First-principles data

According to DFT (r2SCAN), YScSi2O7 in C2, No. 5 has an elastic constant (C11) of 321 GPa, an elastic constant (C12) of 96.5 GPa, an elastic constant (C13) of 118 GPa, an elastic constant (C22) of 209 GPa, an elastic constant (C23) of 123 GPa and an elastic constant (C33) of 229 GPa. At the hybrid DFT (HSE06) level, C2H3ClOS in Pnma, No. 62 shows a calculated least direct gap of 5.09 eV and a calculated band gap with spin-orbit coupling of 5.09 eV. According to DFT (r2SCAN), Y3Pt4In2 in C2/m has a nearest neighbours (Pt–Pt) of 2.69 Å, a nearest neighbours (Pt–In) of 2.73 Å and a nearest neighbours (Y–Pt) of 2.84 Å. At the r2SCAN+D3(BJ)-ATM level, Ca2ThS4 in Cmmm, No. 65 (uniaxial ε_[001] = -4.5%, ε⊥ = 0) shows a lowest optical phonon at the zone centre (negative if imaginary) of 62.99 cm⁻¹, a mean electronic relative permittivity of 4.717 and a long-wavelength refractive index (mean over directions) of 2.172. At the DFT (r2SCAN) level, BaYSi4N7 in P63mc, No. 186 (300 K) shows a cubic forces at classical thermal displacements percent of harmonic of 12, a four phonon percent of heat carrying phonons scattering of 2 and a tunnelling percent of conductivity of 2. According to HSE06 with spin–orbit coupling, hole carriers in Au3SbS3 in R3c, No. 161 has a highest power factor over relaxation time (300 K) of 4.1 ×10¹⁰ W/(m K² s), a highest power factor over relaxation time (600 K) of 13 ×10¹⁰ W/(m K² s) and a highest power factor over relaxation time (900 K) of 19 ×10¹⁰ W/(m K² s). At the r2SCAN-L level, Ru substituting for Nb in 2H-NbSe2 in P63/mmc (1 in 8) (remark: doubtful: a missing or small moment may come from starting with too little spin, or none) shows a net spin moment of the cell of 0.036 μB and a largest spin moment on one atom of 0.016 μB. According to r2SCAN+U, Cr3Sb(PO4)6 in P1 has an electron density of states mass of 9.3 m_e, an effective density of conduction states at 300 K of 7.1e+20 per cm³, a distance to the next conduction band of its spin of 0.00 eV, a distance to the conduction bottom of the other spin of 2.06 eV, a hole mass of 7.1 m_e and a hole density of states mass of 6.6 m_e. At the DFT (r2SCAN) level, SrMg2Ag2 in I4/mmm, No. 139 shows a plasma frequency of 5.40 eV, a rms Fermi velocity of 7.25 ×10⁵ m/s, a resistivity times mean free path of 13.4 ×10⁻¹⁶ Ω m², a lowest plasma frequency of 4.94 eV, a highest plasma frequency of 5.61 eV and a resistivity times mean free path along best axis of 12.1 ×10⁻¹⁶ Ω m². According to DFT (r2SCAN), LiCaSn in P-6m2 has a resistivity at 300 K (a) of 52 μΩ cm and a resistivity at 300 K (c) of 58 μΩ cm. According to r2SCAN with spin–orbit coupling, mobile electrons in defect chalcopyrite ZnGa2Te4 has a highest power factor over relaxation time (with a coefficient of at least 100 microvolt per K, 300 K) of 8.8 ×10¹⁰ W/(m K² s) and a highest power factor over relaxation time (with a coefficient of at least 100 microvolt per K, 600 K) of 35 ×10¹⁰ W/(m K² s). At the r2SCAN+U level, Ba2YCr2F11 in P32, No. 145 shows an elastic constant (C11) of 88.1 GPa, an elastic constant (C12) of 46.6 GPa, an elastic constant (C13) of 47.8 GPa, an elastic constant (C33) of 96.2 GPa, an elastic constant (C44) of 25.9 GPa and an elastic constant (C14) of 2.5 GPa. According to DFT (r2SCAN), SrRuB in P4/nmm has a phonon-limited resistivity at 300 K of 19.0 μΩ cm. According to DFT (r2SCAN), Y4Ni3Ir in Pmm2 has a nearest neighbours (Ni–Ni) of 2.44 Å, a nearest neighbours (Ni–Ir) of 2.57 Å, a nearest neighbours (Y–Ni) of 2.87 Å and a nearest neighbours (Y–Ir) of 2.90 Å. At the r2SCAN+U level, YFeF5 in C2/c, No. 15 shows a hole mass (along c) of 25 m_e. At the hybrid DFT (HSE06) level, a (100)-oriented surface of Li2RaGeSe4 in I-42m, No. 121 (3.5 Å slab) shows a mean distance to the nearest neighbour of 2.530 Å, a distance between the film's outermost nuclei of 2.471 Å and a shortest distance between two atoms of 2.389 Å. According to DFT (r2SCAN), Ca3Rh2Ag in P4/mmm, No. 123 has a unscreened plasma energy of free electrons of 4.81 eV, a least unscreened plasma energy over polarisations of 4.07 eV, a lowest plasmon of 10.54 eV, a plasmonic quality −ε1/ε2 at 633 nm of 0.97, a sunlight absorbed by an opaque piece of 32 % and a daylight through a 10 nm film of 40 %. According to DFT (r2SCAN), MgPd3Ag in C2/c has a colour CIELAB (L*) of 80, a colour CIELAB (a*) of 1, a colour CIELAB (b*) of 4 and a colour CIELAB (C*) of 4. According to DFT (r2SCAN), W3Al8 in C2/m (remark: metallic, and in good metals electrons carry most of the heat) has a bulk over shear modulus of 1.36, a longitudinal sound speed of 6.46 km/s, a transverse sound speed of 3.94 km/s, a mean sound speed of 4.35 km/s, a Debye temperature of 526 K and a minimum lattice thermal conductivity of 1.3 W/(m K). According to DFT (r2SCAN), Pb2HfTiO6 in P4/mmm, No. 123 has an energy of formation of -2.68 eV/atom. According to DD-RSH-CAM, a v_O center in Sr4Nb2O9 in P63/m, No. 176 (Wyckoff position 12i (0.08, 0.35, 0.6)) (remark: further charges may be stable) has a transition level above valence band (+2/+1) of 4.24 eV, a transition level below conduction band (+2/+1) of 2.89 eV, a transition level above valence band (+1/0) of 4.94 eV and a transition level below conduction band (+1/0) of 2.19 eV. According to HISS, Sc2SnSb in R-3m, No. 166 has a volume of 25.3 Å³/atom. According to r2SCAN+rVV10, CsAlSi in P4/nmm, No. 129 has an absorption of a small sphere in water (400 to 700 nm) of 6.3 μm²/μm³ and an absorption of a small sphere in water (700 to 1350 nm) of 3.3 μm²/μm³. At the DFT (r2SCAN) level, NiRh4Pt3 in I4/mmm shows an electrons per atom (filled shells, Ni 3d) of 8.7, a band centre from the Fermi level (filled shells, Ni 3d) of -2.31 eV, an electrons per atom (filled shells, Rh 4d) of 8.2, a band centre from the Fermi level (filled shells, Rh 4d) of -2.83 eV, an electrons per atom (filled shells, Pt 5d) of 8.8 and a band centre from the Fermi level (filled shells, Pt 5d) of -3.87 eV.